compound	symmetry	system	theory	remark	result
InSiS3	C2/m	-	r²SCAN+SOC	-	σ/τ at zero doping and T = 900 K 0.00015 ×10¹⁸ per Ω m s
SrBiF5	C2/c	-	DFT (r2SCAN)	has imaginary modes; without LO-TO splitting	top zone-centre optical mode 426 1/cm
Gd4B3C4	P2/m	(11-1) surface, ending in GdBC over Gd2BC2	DFT (r2SCAN)	-	WF 2.9 eV
Zr2CuAs4	P-4m2	+1.5% biaxial strain in the (001) plane	DFT (r2SCAN)	-	strain perpendicular to the (001) plane -2.014 %
Ni2FeSe4 (nickel iron selenide)	C2/m	(20-1) face, outermost layer Se, subsurface Ni	DFT (r2SCAN)	-	outward relaxation of surface Se atoms relative to the slab center 0.03 Å
TiPd3 intermetallic	I4/mmm	-	HSEsol	-	DOS within ~0.4 eV of E_F 0.353 states/eV per atom
F-43m ZnTe(110)/R-3 ZnTiO3(10-14) stack	-	-	r²SCAN+rVV10	-	work of separation (WoS) 0.51 J/m²; shortest interatomic distance across the interface 1.99 Å; interfacial dipole -0.05 eV
C16H28Cl6MnN4	P-1	-	hybrid DFT (HSE06)	-	calculated band gap 4.3 eV
TlUH2Br8	P-1	-	r²SCAN+rVV10	-	energy separation to the next valence band of the same spin 0.34 eV; depth of the opposite-spin valence-band top below the VBM 0.32 eV
Zr6NS	R32	-	DFT (r2SCAN)	-	absorption cross section per unit volume of a small sphere in water from 400 to 700 nm 15 μm²/μm³; absorption cross section per unit volume of a small sphere in water from 700 to 1350 nm 5.0 μm²/μm³
Gd2Cu(SO4)2(TeO3)2	P-1	-	DFT (r2SCAN)	-	electron density-of-states effective mass 19 mₑ; N_C (300 K) 2e+21 per cm³; splitting between the lowest CB and the next like-spin CB 1.87 eV; m_h* (DOS) 21 mₑ; 300 K effective density of valence-band states N_V 2.4e+21 per cm³; energy separation to the next valence band of the same spin 0.28 eV
Ba4Hf3O10	I4/mmm	K on Ba's site, site 4e at 0 0 0.3, in the growth that favours it most	r²SCAN with HSE06 band edges	-	charge-state 0 formation energy (E_F at the VB maximum) 1.12 eV; charge-state -1 formation energy (E_F at the VB maximum) 1.82 eV